Computed values

According to r²SCAN, the lanthanum aluminum hydride LaAlH6 (#166) has a density of 3.69 g/cm³, an energy above competing phases of -52 meV/atom and a cohesive energy of 3.12 eV/atom. According to r²SCAN, EuBrF (Pnma) has a density of 6.11 g/cm³, an energy above competing phases of 49 meV/atom and a cohesive energy of 4.70 eV/atom.